{"compound": "PbHfO3", "space_group": "C2/m", "method": "DFT (r2SCAN)", "unit cell volume [Å³]": 304.6, "number of atoms in the cell": 20}
{"compound": "RbIn(CO3)2", "space_group": "R-3m", "method": "r²SCAN+rVV10", "unit cell volume (hexagonal axes, Z = 3) [Å³]": 401.1}
{"compound": "MgZnCd2F8", "space_group": "Immm", "method": "PET-MAD-S 1.6+D3(BJ) (machine-learned potential)", "volume of the unit cell [Å³]": 313.8, "number of atoms in the cell": 24, "volume per atom [Å³]": 13.07}
{"compound": "LaMnO3", "space_group": "Imma", "method": "r²SCAN+U", "unit-cell volume (Z = 4) [Å³]": 242.0}
{"compound": "Ag2BaGeSe4", "space_group": "I222", "method": "DFT (r2SCAN)", "volume of the conventional unit cell [Å³]": 434.1, "number of atoms in the cell": 16}
{"compound": "NiAgCuAl", "space_group": "Pmmm", "method": "PET-MAD-S 1.6 (machine-learned potential)", "unit cell volume (Z = 1) [Å³]": 52.55}
{"compound": "Sr2Pt2Bi3", "space_group": "C2/m", "method": "r²SCAN+rVV10", "volume of the unit cell [Å³]": 378.6, "number of formula units Z": 2}
{"compound": "GaAlSb2", "space_group": "P-4m2", "method": "DFT-PBEsol", "volume of the conventional unit cell [Å³]": 115.4, "number of formula units Z": 1, "volume per atom [Å³]": 28.84}
{"compound": "YCd2SbO6", "space_group": "R3", "method": "SevenNet-l3i5+D3(BJ) (machine-learned potential)", "volume of the unit cell (hexagonal axes) [Å³]": 403.0, "number of formula units Z": 3, "volume per atom [Å³]": 13.43}
{"compound": "Cs2NiAlO4", "space_group": "I-4", "method": "r²SCAN+U", "unit-cell volume (16 atoms) [Å³]": 277.0, "volume per atom [Å³]": 17.31}
{"compound": "NaSrRu2O6", "space_group": "I4/mmm", "method": "DFT (r2SCAN)", "unit cell volume (Z = 4) [Å³]": 462.0}
{"compound": "lithium fluoride", "method": "DFT (LDA)", "cell volume [Å³]": 59.56, "number of atoms in the cell": 8}
{"compound": "B2 TiRu", "method": "DFT (r2SCAN)", "volume of the unit cell (2 atoms) [Å³]": 28.93}
{"compound": "CuFeCl4", "space_group": "Cmmm", "method": "DFT-PBE", "unit cell volume (Z = 2) [Å³]": 263.8}
{"compound": "HZO", "space_group": "Pc", "method": "DFT (LDA)", "volume of the unit cell [Å³]": 130.2, "number of atoms in the cell": 12, "volume per atom [Å³]": 10.85}
{"compound": "Mg2RhIn", "space_group": "Cmcm", "method": "DFT (r2SCAN)", "unit cell volume (Z = 4) [Å³]": 282.3, "volume per atom [Å³]": 17.65}
{"compound": "CuAl4InO8", "space_group": "R3m", "method": "AM05", "volume of the unit cell (hexagonal axes, 42 atoms) [Å³]": 420.8}
{"compound": "Au2CuAl", "space_group": "Fm-3m", "method": "DFT (r2SCAN)", "cell volume V [Å³]": 241.8, "number of atoms in the cell": 16}
{"compound": "Nb3IrSi4", "space_group": "Pm", "method": "DFT (LDA)", "volume of the unit cell (Z = 1) [Å³]": 116.6}
{"compound": "Na10Hg2O7", "space_group": "Fmm2", "method": "DFT (r2SCAN)", "volume of the unit cell [Å³]": 1239, "number of atoms in the cell": 76}
{"compound": "KGdThTe6", "space_group": "Amm2", "method": "DFT (r2SCAN)", "volume of the unit cell (Z = 2) [Å³]": 665.1}
{"compound": "GeSe", "space_group": "P63mc", "method": "optB86b-vdW", "volume of the conventional unit cell [Å³]": 97.96, "number of atoms in the cell": 4, "volume per atom [Å³]": 24.49}
{"compound": "Sr6NiPt", "space_group": "P312", "method": "vdW-DF3-opt1", "unit cell volume (Z = 1) [Å³]": 314.3}
{"compound": "Pt3Cd2", "space_group": "C2/m", "method": "vdW-DF3-opt2", "unit cell volume [Å³]": 166.7, "number of atoms in the cell": 10, "volume per atom [Å³]": 16.67}